First-principles data

Compound  Functional  Work of separation [J/m²]  Work of adhesion (at most twice the metal's surface energy) [J/m²]  Contact angle [degrees]  Spacing [Å]
Au(111) on B-ended HfB2(0001) (aluminium diboride structure)  r2SCAN+rVV10  2.73  2.45  0  2.15